Simulation summary

amorphous Fe67Ta5B22C6 (at.%) was studied in r²SCAN (remark: a learned potential made the glass), where its S_vib at room temperature equals 2.84 k_B per atom and its zero-point energy (ZPE) equals 52.7 meV/atom.
Within r²SCAN, amorphous Ni82Si6B6P6 (at.%) (remark: a learned potential made the glass) is found to have a S_vib at room temperature of 3.37 k_B per atom and a zero-point energy (ZPE) of 42.0 meV/atom.
Within r2SCAN+rVV10, amorphous B68Y17Si15 oxide (remark: a learned potential made the glass) is found to have a S_vib at room temperature of 1.70 k_B per atom and a zero-point energy (ZPE) of 115 meV/atom.
amorphous Al2O3–Sc2O3–SiO2 (50 mol% Al2O3, 31.8 mol% Sc2O3, 18.2 mol% SiO2) was studied in r2SCAN+rVV10 (remark: a learned potential made the glass), where its S_vib at room temperature equals 1.77 k_B per atom and its zero-point energy (ZPE) equals 85.4 meV/atom.
amorphous Si56Al36Mg8 oxide was studied in r2SCAN+rVV10 (remark: a learned potential made the glass), where its S_vib at room temperature equals 1.70 k_B per atom and its zero-point energy (ZPE) equals 98.0 meV/atom.
amorphous Ta2O5–SrO (43.9 mol% Ta2O5, 56.1 mol% SrO) was studied in r2SCAN+rVV10 (remark: a learned potential made the glass), where its S_vib at room temperature equals 2.74 k_B per atom and its zero-point energy (ZPE) equals 65.4 meV/atom.
Within r2SCAN+rVV10, amorphous Si0.67La0.19Al0.14O0.56N0.85 (remark: a learned potential made the glass) is found to have a S_vib at room temperature of 1.70 k_B per atom and a zero-point energy (ZPE) of 96.9 meV/atom.
Within r²SCAN, amorphous Mo67Si33 (at.%) (remark: a learned potential made the glass; some cells are partly ordered) is found to have a S_vib at room temperature of 3.37 k_B per atom and a zero-point energy (ZPE) of 41.4 meV/atom.